At the PET-OMAD-S (machine-learned potential) level, AuGaSe2 (P42/m) shows an elastic constant C11 of 15.88 GPa, an elastic constant C12 of 1.69 GPa, an elastic constant C13 of 4.98 GPa, an elastic constant C33 of 46.89 GPa and an elastic constant C44 of -0.88 GPa. According to PET-OMAD-S (machine-learned potential), MgLa₂Al (Fm3̄m) has an elastic constant C11 of 41.43 GPa, an elastic constant C12 of 42.51 GPa and an elastic constant C44 of 33.84 GPa. At the RPBE level, CrOCl (Pmmn) (remark: it relaxed far from the starting structure; from a calculation that gave no moduli) shows an elastic constant C11 of 131 GPa, an elastic constant C12 of 26.1 GPa, an elastic constant C13 of 0.9 GPa, an elastic constant C33 of 2.7 GPa, an elastic constant C44 of 0.2 GPa and an elastic constant C66 of 44.5 GPa. According to PET-MAD-S 1.6 (machine-learned potential), AuZn₂Ga (P4/mmm) has an elastic constant C11 of 73.59 GPa, an elastic constant C12 of 77.59 GPa, an elastic constant C13 of 76.14 GPa, an elastic constant C33 of 209.1 GPa and an elastic constant C44 of 39.49 GPa. At the MACE-MPA-0 (machine-learned potential) level, HfPt2B2 (I4/mmm) (remark: doubtful: the cell is unstable against strain in DFT) shows an elastic constant C11 of 190.0 GPa, an elastic constant C12 of 314.9 GPa, an elastic constant C13 of 158.8 GPa, an elastic constant C33 of 363.9 GPa and an elastic constant C44 of 91.93 GPa.